CaCuAl (I4/mmm) / mBEEF / unit cell volume 262.4 Å³ / number of formula units Z 4 / volume per atom 21.87 Å³
chromium diboride (CrB$_2$) (R$\bar{3}$m) / OFR2 / volume of the unit cell (hexagonal axes) 139.8 Å³ / number of atoms in the cell 18
NbNi$_{14}$Cu (P4/mmm) / r2SCAN meta-GGA / volume of the unit cell (16 atoms) 175.5 Å³
Y$_4$CuAuZn$_2$ (Pmm2) / r2SCAN meta-GGA / volume of the unit cell 178.3 Å³ / number of atoms in the cell 8
Co2IrPd2Si5 (P4mm) / MACE-MPA-0 (machine-learned potential) (remark: doubtful: it relaxed to a cell whose proportions differ from the given one's by over 8%) / unit cell volume (Z = 1) 125.2 Å³
Th$_2$Au$_2$Al (P4/mbm) / r2SCAN meta-GGA / unit cell volume (Z = 2) 243.7 Å³
KRhSe$_2$ (R3m) / r2SCAN+D3(BJ) / conventional cell volume (hexagonal axes, Z = 3) 270.3 Å³ / volume per atom 22.52 Å³
NbV3Se8 (P-6m2) / r2SCAN+rVV10 / unit cell volume 251.8 Å³ / number of formula units Z 1 / volume per atom 20.98 Å³
Ta$_3$Zr$_5$Si$_8$ (Pmm2) / DFT (PBE) / unit cell volume 280.2 Å³ / number of atoms in the cell 16
ruthenium monoboride (RuB) (I4$_1$md) / BEEF-vdW / volume of the conventional unit cell 82.46 Å³ / number of atoms in the cell 8
K2PbTeO6 (R3) / r2SCAN meta-GGA / cell volume (hexagonal axes, Z = 3) 486.6 Å³
UGeS (P4/nmm) / r2SCAN meta-GGA / unit cell volume 126.9 Å³ / number of atoms in the cell 6 / volume per atom 21.15 Å³
Ti$_5$Pt$_3$Si$_8$ (Pm) / DFT (PBEsol) / unit-cell volume 232.2 Å³ / number of atoms in the cell 16
tantalum monohydride (TaH) (P6$_3$mc) / r2SCAN meta-GGA / unit cell volume 42.60 Å³ / number of formula units Z 2
CdSnZn2Te4 (I-4) / HSE06 hybrid DFT / volume of the conventional unit cell 550.5 Å³ / number of formula units Z 2 / volume per atom 34.41 Å³
BaMgO2 (P4/nmm) / DFT (PBEsol) / cell volume V (8 atoms) 119.0 Å³